Calculated properties

With vdW-DF-cx, we obtain for inverse Heusler Mn$_{2}$CoSb (remark: other calculations of this phase find no net moment) a net magnetic moment of 4.00 μB per formula unit.